Simulation summary

## AgCuCdSiS4 [I-4]
r2SCAN results
Fröhlich effective mass for holes: 0.93 m₀
Fröhlich-model mass m* of conduction electrons: 0.21 m₀

## cubic ZnS
r2SCAN results
Fröhlich effective mass for holes: 0.76 m₀
Fröhlich-model mass m* of conduction electrons: 0.20 m₀